Simulation summary

DD-RSH-CAM gives Sr2ZrMnO6 (space group Fm-3m) (remark: not the ground state) a magnetic moment of 3.0 μB/formula unit.